DFT results

At the r²SCAN level, Ir3CuAl6 (space group P3m1) shows a density of states within about 0.2 eV of the Fermi energy of 0.379 states/eV per atom.
At the DFT-LDA level, HfZr2MoN4 (space group Pmmm) shows a density of states within about 0.2 eV of the Fermi energy of 0.384 states/eV per atom.
At the HSEsol level, RhPt2Sn (space group P4/mmm) shows a density of states within about 0.2 eV of the Fermi energy of 0.477 states/eV per atom and a mean Fermi speed of 3.691 10⁵ m/s.
At the GGA-PBEsol level, MnGaSi (space group I4/mmm) shows a density of states within about 0.2 eV of the Fermi energy of 0.662 states/eV per atom, a Hill-averaged shear modulus GH of 78.88 GPa, an aggregate Young's modulus Y (VRH) of 201.6 GPa, a C11 of 257.4 GPa, a C12 of 111.9 GPa and a C13 of 91.03 GPa.
At the HSE level, La4PTe3 (space group Cmmm) shows a density of states within about 0.2 eV of the Fermi energy of 0.427 states/eV per atom.
According to HISS, TiZn2Sb (space group P4/mmm) has a density of states within about 0.2 eV of the Fermi energy of 0.454 states/eV per atom.
At the GGA-PBEsol level, the ErFe2Si2(100) surface (space group I4/mmm) (7.8 Å film) (remark: doubtful) shows a density of states within about 0.2 eV of the Fermi energy of 2.167 states/eV per atom.
According to DFT-LDA, Sc2MnNi3 (space group Cmmm) (-0.8% uniaxial strain along [001]) has a density of states within about 0.2 eV of the Fermi energy of 0.730 states/eV per atom, a spin polarisation in the vicinity of the Fermi level of -22.04 % and a max. atomic spin moment ms of 3.243 μ_B.
According to OFR2, Cs2AgGeBr5Cl (space group I4mm) (on the lattice of Cs2AgPbBr5Cl) has a density of states within about 0.2 eV of the Fermi energy of 0.170 states/eV per atom.
At the GGA-PBEsol level, TiNiGa (space group P-62m) shows a density of states within about 0.2 eV of the Fermi energy of 0.662 states/eV per atom.
At the r²SCAN level, Sc4Pt2PdNi (space group R-3m) shows a density of states within about 0.2 eV of the Fermi energy of 0.604 states/eV per atom.
According to r²SCAN, a (010) surface slab of VHf3NbC5 (about 9 Å thick (on the ordered crystal's own axes), with Ta for the outermost Nb) has a density of states within about 0.2 eV of the Fermi energy of 0.193 states/eV per atom.
According to HSE12s, Mo4VN4 (space group I4/m) has a density of states within about 0.2 eV of the Fermi energy of 0.252 states/eV per atom.
According to r²SCAN, B4NP2Sb (space group Pm) has a density of states within about 0.2 eV of the Fermi energy of 0.059 states/eV per atom.
According to DFT-LDA, Ta5Mn4Ni (space group P4/mmm) (at 12 GPa) has a density of states within about 0.2 eV of the Fermi energy of 0.570 states/eV per atom.
According to revTPSS, Sc2GeTe (space group R-3m) has a density of states within about 0.2 eV of the Fermi energy of 0.186 states/eV per atom, a mean Fermi speed of 5.976 10⁵ m/s and a ΔE relative to P63/mmc of 20.16 meV atom⁻¹.